crystal & space group & functional & remark & result \\
\hline
TaRhCo4 & F-43m & HSE06 & doubtful & unit-cell volume 307.2 Å³; number of atoms in the cell 24 \\
cubic Pb$_2$ScBiO$_6$ & Fm-3m & r2SCAN & - & cell volume V 569.2 Å³; number of atoms in the cell 40 \\
orthorhombic ZrNb$_2$Mn & Immm & LDA & - & unit cell volume (8 atoms) 130.9 Å³ \\
GaAlO3 & R3c & PBE+D3(BJ) & - & unit cell volume (hexagonal axes, 30 atoms) 277.8 Å³ \\
monoclinic Pb$_4$Sn$_2$TaAsO$_{13}$ & Pc & r2SCAN & - & unit cell volume 575.8 Å³; number of formula units Z 2; volume per atom 13.71 Å³ \\
cubic LaAl$_3$ & Pm-3m & vdW-DF2 & - & unit cell volume 95.84 Å³; number of atoms in the cell 4; volume per atom 23.96 Å³ \\
W2AgPt & Pmm2 & PBEsol & - & volume of the unit cell 61.60 Å³; number of atoms in the cell 4 \\
CoNiCl6 & P-31m & vdW-DF-cx & - & unit-cell volume 161.2 Å³; number of atoms in the cell 8 \\
PbAl2O4 & Ama2 & PBE & - & volume of the unit cell 413.3 Å³; number of atoms in the cell 28; volume per atom 14.76 Å³ \\
zincblende CuF & - & B3LYP & - & unit cell volume (Z = 4) 118.6 Å³; volume per atom 14.83 Å³ \\
trigonal MgCd$_4$ZnS$_6$ & P3m1 & r2SCAN & - & volume of the unit cell 287.4 Å³; number of formula units Z 1 \\
tetragonal ZnInAlS$_4$ & I-4 & PET-OMAD-S (machine-learned potential) & - & unit cell volume 309.2 Å³; number of atoms in the cell 14 \\
Cs2NaCdF6 & Fm-3m & MS1 & - & unit-cell volume (40 atoms) 737.3 Å³; volume per atom 18.43 Å³ \\
orthorhombic Ti$_3$Mo$_{13}$ & Amm2 & r2SCAN & - & unit cell volume (Z = 2) 499.9 Å³ \\
tetragonal Cd$_2$SSe & P4/nmm & rev-vdW-DF2 & - & unit cell volume 174.5 Å³; number of formula units Z 2 \\
rhombohedral Si$_2$GeSn & R3m & CHGNet 0.3.0 (machine-learned potential) & doubtful: it relaxed to a cell whose proportions differ from the given one's by over 8% & cell volume (hexagonal axes) 294.3 Å³; number of atoms in the cell 12; volume per atom 24.52 Å³ \\
tetragonal HgSnN$_2$ & I-42d & optB88-vdW & - & cell volume 266.5 Å³; number of atoms in the cell 16 \\
tetragonal Sr$_4$H$_4$BrCl$_3$ & I4mm & PET-OMat-S (machine-learned potential) & - & unit cell volume 494.7 Å³; number of atoms in the cell 24 \\
Nb3MoS8 & Pmm2 & GFN1-xTB (tight binding) & doubtful: it relaxed to a cell whose proportions differ from the given one's by over 8% & conventional cell volume (12 atoms) 204.4 Å³; volume per atom 17.03 Å³ \\
tetragonal Zr$_8$Ru$_3$Zn & P4/mmm & PBEsol & - & unit-cell volume (Z = 1) 225.3 Å³; volume per atom 18.78 Å³ \\
monoclinic GaAl$_5$P$_5$As & Cm & r2SCAN & - & cell volume V 501.3 Å³; number of atoms in the cell 24 \\
zinc-blende CdTe & F-43m & PBE+D3(BJ) & - & unit-cell volume 279.9 Å³; number of atoms in the cell 8 \\
MgHgZnTe3 & Imm2 & PBEsol & - & conventional cell volume 382.6 Å³; number of atoms in the cell 12; volume per atom 31.88 Å³ \\
tetragonal MgZnSi$_2$As$_4$ & I-4 & HSE06 & - & unit cell volume 361.0 Å³; number of formula units Z 2 \\
cubic WRu$_2$Al & Fm-3m & PBE & - & unit-cell volume 230.2 Å³; number of atoms in the cell 16 \\
trigonal Mg$_2$Y$_3$Ga & P-3m1 & HSE06 & - & volume of the unit cell (6 atoms) 153.5 Å³; volume per atom 25.59 Å³ \\
monoclinic VH$_4$O$_2$Br$_2$ & C2/m & rMS-RPBEl & not the ground state & cell volume (Z = 2) 307.5 Å³; volume per atom 17.08 Å³ \\
cubic perovskite SrSnO$_3$ & - & PET-OMAD-S+D3(BJ) (machine-learned potential) & - & unit cell volume (5 atoms) 65.63 Å³ \\
orthorhombic Br$_2$·H$_2$O & Cmcm & r2SCAN+rVV10 & - & conventional cell volume 353.8 Å³; number of atoms in the cell 20; volume per atom 17.69 Å³ \\
monoclinic TaNb$_2$Mo$_3$ & P2/m & HSEsol & - & cell volume 96.93 Å³; number of formula units Z 1; volume per atom 16.15 Å³ \\
orthorhombic LiSrGdTe$_3$ & Cmcm & r2SCAN+rVV10 & - & unit cell volume (Z = 4) 740.4 Å³; volume per atom 30.85 Å³ \\
γ-Y$_2$Si$_2$O$_7$ & P2$_1$/c & MACE-MPA-0+D3(BJ) (machine-learned potential) & - & unit cell volume (22 atoms) 287.4 Å³ \\